Simulation summary

With DFT (r2SCAN), we obtain for Rb2SrCd2O4 [C2/m, monoclinic] a hole mass (along b) of 3.2 m_e, a hole mass (along [10−1]) of 3.4 m_e and a hole mass (at 22° from the normal to the ab plane) of 9.7 m_e.